CrZnBaF7 (P21/c, monoclinic)
functional: r²SCAN+U
distance to the next valence band of its spin: 0.00 eV
distance to the valence top of the other spin: 1.04 eV

V2MgO4 (I41/a, tetragonal)
functional: r²SCAN+U
distance to the next valence band of its spin: 0.00 eV